monoclinic PdAu$_4$Zn (C2/m, no. 12) was studied in DFT-r2SCAN, where its 450 nm reflectance equals 51 %, its 550 nm reflectance equals 59 %, its 633 nm reflectance equals 68 % and its 650 nm reflectance equals 69 %.
tetragonal Y$_2$FeZn (P4/mmm, no. 123) was studied in DFT-r2SCAN, where its 450 nm reflectance equals 41 %, its 550 nm reflectance equals 37 %, its 633 nm reflectance equals 41 % and its 650 nm reflectance equals 42 %.